DFT results

Task: estimate the r²SCAN result for the lithium phosphide Li3P7 (P212121).
Answer: maximum polar LO phonon wavenumber 485 cm-1

Task: estimate the r2SCAN and r2SCAN+rVV10 result for Rb2PtSe2 (Immm).
Answer: maximum polar LO phonon wavenumber 230 cm-1